Ba2Sn (Pnma) (uniaxially strained by +4.5% along [001]) was studied in HSE06, where its computed E_g equals 0.40 eV.